Simulation summary

At the Boltzmann equation in PET-MAD, on a structure that the potential relaxed and DFT didn't level, InLiTe2 (No. 122) (temperature: 300) shows a coherence fraction κC/κL at 300 K (MLIP, BTE) of 1.38 %, a 4-phonon scattering normalised by total scattering for heat-transporting modes at 300 K (phonon Boltzmann equation, MLFF) of 22.3 %, a cutoff MFP giving half of the total lattice thermal conductivity at 300 K by the BTE with a machine-learned force field of 121.4 nm, a lattice contribution to the a-axis thermal conductivity at 300 K (MLFF + BTE) of 4.31 W m-1 K-1, a lattice thermal conductivity along the b axis at 300 K from the Boltzmann transport equation with a machine-learning potential of 4.31 W m-1 K-1 and a MLIP-based BTE lattice thermal conductivity along c at 300 K of 5.80 W m-1 K-1.